Simulation summary

[r2SCAN] Cu4P3O12 (P-1, no. 2): calculated least direct gap = 0.39 eV
[r2SCAN+rVV10] C36H26Cd2Cl4N8 (P-1, no. 2): energy above hull = 214 meV/atom, cohesive energy = 5.14 eV/atom, density = 1.86 g/cm³
[r2SCAN] AuNaC2 (P-6m2, no. 187): volume = 21.5 Å³ per atom
[r2SCAN with hybrid band edges] a-Ti0.9Tb0.1O1.95/4H-SiC heterojunction (remark: a learned potential made the glass; 4f levels left out): hole barrier = 2.01 eV
[HSE06] (10-11) GaCa6N5 surface (P63/mcm, no. 193), CaN termination above Ca, from the bulk band edges: surface electron affinity = 2.34 eV
[r2SCAN shifted to the HSE06 gap] Sr3Si8P14 (P21/c, no. 14): calculated onset above band gap = 0.57 eV, onset of direct absorption at 10 per μm = 2.55 eV, direct absorption at 589 nm = 0.69 per μm, efficiency of an ideal solar cell 0.5 μm thick by direct absorption = 14.1 %
[r2SCAN] Ge6SiO8 (P63mc, no. 186): calculated band gap = 3.05 eV
[PBEsol] ZrCoGe (P4/nmm): volume = 15.3 Å³ per atom
[r2SCAN] MoZr3N5 (P21/m, no. 11): volume = 12.6 Å³ per atom
[r2SCAN] HfAl2Sr3O8 (P-3m1, no. 164): electron mass (in the ab plane) = 0.45 m_e, electron mass (along c) = 0.54 m_e
[r2SCAN+rVV10] hexagonal Bi2Ge2Te5 (P-3m1, no. 164): bulk modulus = 31 GPa
[r2SCAN] NpCuPb2S5 (Cmc21, no. 36): magnetisation = 0.11 T